Calculated properties

CaAg₂SnBr₆ (space group R-3, rhombohedral)
functional: r2SCAN meta-GGA
r2SCAN gap without SOC: 3.11 eV